DFT results

[r2SCAN] ordered LiTa0.75Nb0.25O3 in R3, No. 146: Frohlich coupling strength for holes = 4.71, Eb (hole polaron) = 424 meV, mean energy of the longitudinal polar phonons = 84 meV
[r2SCAN+rVV10 and r2SCAN] Bi2AsS2 in C2/m, No. 12: Frohlich coupling strength for holes = 0.571, Eb (hole polaron) = 12 meV, polaron-renormalized hole effective mass = 0.29 m_e, mean energy of the longitudinal polar phonons = 21 meV
[r2SCAN+rVV10 and r2SCAN] Ga2SiTe in I-42d: Frohlich coupling strength for holes = 0.168, Eb (hole polaron) = 4.1 meV, polaron-renormalized hole effective mass = 0.27 m_e, mean energy of the longitudinal polar phonons = 24 meV
[r2SCAN] GaCo2Ta2Sb in I-42d, No. 122: Frohlich coupling strength for holes = 0.294, Eb (hole polaron) = 12 meV, polaron-renormalized hole effective mass = 0.81 m_e, mean energy of the longitudinal polar phonons = 40 meV
[r2SCAN+rVV10 and r2SCAN] PbO in Pmn21: Frohlich coupling strength for holes = 2.72, Eb (hole polaron) = 132 meV, polaron-renormalized hole effective mass = 3.2 m_e, mean energy of the longitudinal polar phonons = 46 meV
[r2SCAN] ZrCuNaS3 in Cmcm, No. 63: Frohlich coupling strength for holes = 2.15, Eb (hole polaron) = 68 meV, polaron-renormalized hole effective mass = 1.3 m_e, mean energy of the longitudinal polar phonons = 32 meV
[r2SCAN] Zr2As2O12S in Cc, No. 9: Frohlich coupling strength for holes = 8.45, mean energy of the longitudinal polar phonons = 72 meV
[r2SCAN] BaP10 in Cmc2_1, No. 36: Frohlich coupling strength for holes = 1.36, Eb (hole polaron) = 17 meV, mean energy of the longitudinal polar phonons = 12 meV